Calculated properties

crystal, symmetry, case, theory, remark, result
CsO6U2, "Imma, No. 74", -, r²SCAN+U, -, average Bader volume of Cs 41.9 Å^3; average Bader volume of U 14.9 Å^3; average Bader volume of O 17.2 Å^3
ScTi2InN, P4/mmm, -, r²SCAN, -, C33 227.6 GPa; C44 80.04 GPa; Voigt-Reuss-Hill Poisson ratio ν_VRH 0.314; v_L (polycrystal) 6.268 km s⁻¹; aggregate shear-wave velocity V_S 3.263 km s⁻¹; Debye temperature (elastic) 434.5 K
CuHf4Zr, "P4/mmm, No. 123", -, r²SCAN, -, width of the hyperbolic frequency range 0.00 eV; average interband dielectric loss factor ε″ over the 800–2500 nm band 46
CrOTe2Y, "C2/m, No. 12", -, r²SCAN, -, n(Te 5s) per atom summed over filled states 1.8; barycentre of the filled part of the Te 5s band referenced to the Fermi energy -11.47 eV; n(Te 5p) per atom summed over filled states 4.5; barycentre of the filled part of the Te 5p band referenced to the Fermi energy -3.00 eV
Ca2Ga2S3Se2, "P1, No. 1", -, HSE, -, calculated minimum direct band gap 2.96 eV; mass per unit volume 3.46 g/cm3; energy above the convex hull of competing phases 143 meV atom⁻¹
CrPtTi2, "P4/mmm, No. 123", -, r²SCAN, -, T_C 526 K; magnetic ordering temperature in the mean-field approximation 713 K; asymptotic Curie temperature 713 K; magnon bandwidth 450 meV
Mn2Pa, "Fd-3m, No. 227", -, r²SCAN, -, magnetic moment 1.35 Bohr magnetons per atom
CoTa2F12, P-1, -, r²SCAN+U+rVV10, -, Co phonon band center 220 cm^-1; Ta phonon band center 178 cm^-1; F phonon band center 324 cm^-1
double perovskite AgAsCl6Cs2, -, with the lattice vectors of Cs2AgSbCl6, HSE, -, calculated band gap E_g 2.22 eV
BiCrO3, R-3c, -, r²SCAN+U, -, n(Bi 6s) per atom summed over filled states 1.8; normalized first moment of the occupied Bi 6s projected density of states about the VBM -9.19 eV; n(Bi 6p) per atom summed over filled states 1.3; normalized first moment of the occupied Bi 6p projected density of states about the VBM -4.54 eV; n(Cr 3d) per atom summed over filled states 4.1; normalized first moment of the occupied Cr 3d projected density of states about the VBM -2.48 eV
FeGe3Pt4Sr2, "P-4m2, No. 115", -, r²SCAN, -, calculated band gap E_g 0.00 eV
fluorite CaF2, -, substitutional O on the F site paired with a vacancy on the Ca sublattice (OF–VCa), HSE, O_F–v_Ca(-3) may not be converged; O_F–v_Ca can rearrange into a lower defect, "association energy (Fermi level at the conduction band minimum, positive means attraction) -1.77 eV"
Au2PtZn, "P4/mmm, No. 123", -, r²SCAN, -, partial DOS of Pt 5d states at E_F per eV and Pt atom 0.11; partial DOS of Au 5d states at E_F per eV and Au atom 0.055; partial DOS of Zn 3d states at E_F per eV and Zn atom 0.003
As2BaGe2, "P4_2mc, No. 105", at T = 300 K, r²SCAN+rVV10, -, ω at 50% κ_ph accumulation (100 nm grains) 39 cm^-1; ω at 90% κ_ph accumulation (100 nm grains) 100 cm^-1
Al3As8Ga3In2, "P3m1, No. 156", "P3m1 site ordering, fraction of unlike pairs = 40%", HSE12s, doubtful: it includes the strain energy of another functional's geometry, configurational energy relative to the ordered P3m1 structure containing 20% unlike pairs -0.011 meV atom⁻¹
HoNaSe2, "R-3m, No. 166", -, r²SCAN+rVV10, -, bulk elastic modulus 46 GPa
As2MoNbS4 (001), "P2_1/c, No. 14", -, GGA-PBEsol, -, workfunction 6.11 eV
Ga3SnSr2Zn4, "P-4m2, No. 115", -, r²SCAN, -, elastic tensor component C11 100 GPa; elastic tensor component C12 24.0 GPa; elastic tensor component C13 41.8 GPa; elastic tensor component C33 102 GPa; elastic tensor component C44 32.5 GPa; elastic tensor component C66 32.0 GPa
CdFGeKO3, "P-6m2, No. 187", -, SevenNet-0 (machine-learned potential), -, lowest zone-centre optic mode frequency (negative when imaginary) -275.2 cm^-1
chalcopyrite-ordered As2GaIn, -, -, r²SCAN, -, temperature derivative of the conduction band minimum energy at room temperature without thermal expansion -0.06 meV/K; zero-point renormalization of the conduction band minimum at fixed lattice parameters -8 meV; electron–phonon renormalisation of the conduction band minimum at room temperature with fixed lattice parameters -22 meV
CHf3N6Zr4, "P1, No. 1", -, r²SCAN+SOC, -, density of states within about 0.4 eV of the Fermi energy 0.286 states/eV per atom
Rb8Ru3O8, C2/m, -, r²SCAN+rVV10, -, average Bader volume of Rb 27.3 Å^3; average Bader volume of Ru 28.4 Å^3; average Bader volume of O 17.8 Å^3
Na2Mn(NH2)4, P21/c, -, r²SCAN, -, m_e* (DOS) 0.46 m_e; conduction band effective density of states N_c at room temperature 7.7e+18 cm⁻³; ΔE to next CB (same spin) 0.70 eV; hole effective mass 5.1 m_e; effective hole mass for density of states calculations 9.2 m_e; effective density of states at the valence band edge at room temperature 7e+20 cm⁻³
Mg3V2O8, Cmce, -, r²SCAN, -, conduction-band Fröhlich electron–phonon coupling constant 6.08; dimensionless Fröhlich hole–phonon coupling constant 4.50; stabilisation energy of the hole polaron 390 meV; polaron mass for holes 13 m_e; mean LO phonon frequency ω_LO 81 meV
NiV2, "I4/mmm, No. 139", -, PET-OMat-S (machine-learned potential), -, average volume per atom 12.7 A^3/atom
Cd2S4Sn, "I-42m, No. 121", -, LDA, -, heat of formation -0.57 eV atom⁻¹
MoSi4Ti3, "Pm, No. 6", under biaxial strain of -4.5% in the (001) plane, OFR2, -, calculated band gap E_g 0.00 eV
AsGaNi6 (111), "P4/mmm, No. 123", -, r²SCAN, -, workfunction 4.61 eV
TiO2, P42/mnm, "Ge migration by the interstitial mechanism, rutile, charge +4", HSE, The test that the top is a first-order saddle didn't settle, E_mig along [0 0 1] 0.25 eV
SeZn, -, "diffusion of interstitial Na, zinc-blende, q = +1", r²SCAN, this method missed its lab check, E_m (3D) 0.94 eV
Ge2IrPr, "Immm, No. 71", -, r²SCAN, -, optical absorption per unit volume of a small spherical particle in water between 400 and 700 nm 12 μm²/μm³; optical absorption per unit volume of a small spherical particle in water between 700 and 1350 nm 6.8 μm²/μm³
GeRh2, "Pnma, No. 62", -, r²SCAN, -, highest phonon energy ħω_max 32 meV